Within r2SCAN+rVV10, Ge39S61 glass (remark: a learned potential made the glass) is found to have a density of 3.06 g/cm³.